Calculations on AlGa7As4Sb4 in P3m1 with PET-MAD-S 1.6 (machine-learned potential) yield a cell volume of 414.8 Å³, a number of atoms in the cell of 16 and a volume per atom of 25.92 Å³. Calculations on Hf2Zr6N in P-3m1 with DFT (r2SCAN) yield a unit cell volume of 189.9 Å³, a number of atoms in the cell of 9 and a volume per atom of 21.10 Å³. Calculations on Hf4TiC5 in I4/m with DFT (r2SCAN) yield a unit cell volume of 241.2 Å³ and a number of formula units Z of 2. With PBE+U, we obtain for KVCl3 in P6_3/mmc a volume of the conventional unit cell of 266.6 Å³ and a number of atoms in the cell of 10. With DFT (PBEsol), we obtain for PdPtGe in P4/nmm a unit-cell volume (6 atoms) of 93.45 Å³. With DFT (r2SCAN), we obtain for InAl3P2Sb2 in Cm a unit cell volume of 415.0 Å³ and a number of formula units Z of 2. Calculations on ThNI in R-3m with r²SCAN+D4 yield a unit-cell volume (hexagonal axes) of 478.3 Å³ and a number of formula units Z of 6. With DFT (r2SCAN), we obtain for Ta2MoN in Pmn2_1 a cell volume of 446.7 Å³, a number of formula units Z of 8 and a volume per atom of 13.96 Å³. Calculations on tetragonal NaTaO3 with hybrid DFT (HSE06) yield a cell volume V of 119.0 Å³ and a number of atoms in the cell of 10. Calculations on LaSiTe3 in P-31m with HSE06+D3 yield a unit cell volume of 372.7 Å³, a number of atoms in the cell of 10 and a volume per atom of 37.27 Å³. Calculations on OsZn3 in P6_3/mmc with DFT (r2SCAN) yield a unit cell volume (8 atoms) of 108.5 Å³ and a volume per atom of 13.56 Å³. Calculations on Ca2Sn2SeS3 in I4/mmm with DFT (r2SCAN) yield a unit cell volume of 395.1 Å³ and a number of atoms in the cell of 16. Calculations on YSc2Sb3 in I4/mmm with DFT (r2SCAN) yield a volume of the conventional unit cell of 324.4 Å³ and a number of atoms in the cell of 12. Calculations on BaCa2Zn in P4/mmm with DFT (r2SCAN) yield a conventional cell volume (Z = 1) of 150.1 Å³. With DFT (r2SCAN), we obtain for HgIn2S4 in P-42m a unit cell volume (7 atoms) of 182.8 Å³. Calculations on Sr2La2O5 in Cmcm with DFT (r2SCAN) yield a volume of the conventional unit cell of 629.6 Å³, a number of atoms in the cell of 36 and a volume per atom of 17.49 Å³.